## BiSb₃O₆ in P1̄
r2SCAN+rVV10 results
total magnetic moment per formula unit: 0.00 μB

## DySbTe₂Se in R3m
r2SCAN+rVV10 results
remark: 4f moments left out
magnetic moment: 0.00 μB/formula unit

## EuMgCdAs2 in P3m1
r2SCAN results
total magnetic moment: 7.0 μB per formula unit

## LiInMn₂Sn₂ in Imma
PBEsol results
remark: doubtful: two programs disagree under PBEsol; another spin order may be lower
net magnetic moment per formula unit: 5.01 μB

## MnFePd₂Pt in I4₁/amd
r2SCAN results
magnetic moment: 0.00 μB per formula unit

## Co₅Cu₇ in Cmmm
optB88-vdW results
remark: another spin order may be lower
net magnetic moment per formula unit: 7.43 μB

## orthorhombic AgAlO₂
r2SCAN results
magnetic moment: 0.00 μB/formula unit

## Nb₂SiTe₄ in P2₁/c
r2SCAN+rVV10 results
net moment: 0.00 μB/formula unit

## LaSnBi in P4/nmm
r2SCAN+rVV10 results
total spin moment: 0.00 μB/formula unit

## K₃Mo₁₀O₃₀ in C2/m
vdW-DF3-opt2 results
total magnetic moment per formula unit: 0.00 μB

## Np₂N in P3̄m1
r2SCAN results
magnetic moment: 0.00 μB/formula unit

## Ta3ZnN in Cmcm
r2SCAN results
magnetic moment: 0.00 μB per formula unit